Computed values

## Na2CrGe3O9 [P1, No. 1]
PBE+U results
remark: another spin order may be lower
net magnetic moment: 2.00 μB per formula unit

## SmZn [Pm-3m, No. 221]
DFT (r2SCAN) results
remark: 4f moments left out
net magnetic moment: 0.00 μB per formula unit